C$_{5}$H$_{5}$BrCuN$_{3}$O$_{2}$ (P2$_{1}$/c, no. 14) by r²SCAN+rVV10 -> unit cell volume (68 atoms) 748.7 Å³
CrS$_{2}$ (chromium disulfide) (I-42d, no. 122) by MACE-MPA-0 (machine-learned potential) -> unit-cell volume (Z = 4) 287.9 Å³, volume per atom 23.99 Å³
CuO (P42/mmc) by optB88-vdW -> unit cell volume (4 atoms) 44.31 Å³
Mg-Cu-In compound Mg$_{4}$CuIn (C2/c, no. 15) by r²SCAN -> cell volume 497.3 Å³, number of formula units Z 4
BaCuB2O5 (C2) by HSE -> volume of the unit cell 239.8 Å³, number of formula units Z 2
perovskite yttrium orthoscandate by SevenNet-l3i5+D3(BJ) (machine-learned potential) -> unit cell volume 246.4 Å³, number of formula units Z 4
Cd$_{5}$S$_{3}$Se$_{3}$Zn (R3, no. 146) by r²SCAN+rVV10+SOC -> volume of the conventional unit cell (hexagonal axes) 919.6 Å³, number of atoms in the cell 36
InBr (indium monobromide) (Cmcm, no. 63) by PET-MAD (a learned potential that was trained on r²SCAN), at its own relaxed structure and not DFT's -> unit cell volume (Z = 4) 259.9 Å³, volume per atom 32.49 Å³
Cl$_{6}$CsFr$_{2}$I$_{3}$ (C2/m, no. 12) by r²SCAN -> volume of the conventional unit cell 891.1 Å³, number of atoms in the cell 24, volume per atom 37.13 Å³
tungsten tin selenide W$_{3}$SnSe$_{8}$ (P-6m2, no. 187) by r²SCAN+D3(BJ) -> cell volume V (Z = 1) 261.0 Å³
AlN (aluminium nitride) by PBE+D3 -> unit cell volume 42.18 Å³, number of formula units Z 2
potassium thallium platinum oxide K$_{3}$Tl$_{2}$PtO$_{6}$ (C2/m, no. 12) by r²SCAN -> unit cell volume (24 atoms) 370.3 Å³
InO$_{3}$Sb (R3c, no. 161) by vdW-DF -> volume of the conventional unit cell (hexagonal axes, Z = 6) 478.4 Å³, volume per atom 15.95 Å³
MgPt6Cu (Fm-3m) by HSE -> cell volume V 471.7 Å³, number of formula units Z 4, volume per atom 14.74 Å³
La2Pt4CuGe3 (P-4m2) by r²SCAN -> volume of the unit cell (10 atoms) 191.8 Å³
Ni-In compound Ni$_{2}$In$_{3}$ (P-3m1, no. 164) by LDA -> conventional cell volume 84.34 Å³, number of atoms in the cell 5